First-principles data

Formula	Symmetry	Theory	Result
RuNiSi2	P21	GGA-PBEsol	unit cell volume 95.68 Å³; number of atoms in the cell 8
KPdCrF6	Pmmm	r2SCAN+U	volume of the unit cell 135.7 Å³; number of formula units Z 1
ZnInHfN3 (zinc indium hafnium nitride)	P2_1	r²SCAN	cell volume 338.6 Å³; number of atoms in the cell 24
Zn(N3)2	P21/c	r2SCAN+rVV10	volume of the unit cell 373.5 Å³; number of atoms in the cell 28